Simulation summary

Compound	Space group	System	Method	Mean direction-averaged surface stress (tensile positive) [N/m]
(111) TiW3N4 surface	Pm-3m	terminated by N (out of 4 N) over TiW3 and, on the other side, terminated by 3 N (out of 4 N) over TiW3	r²SCAN	3.7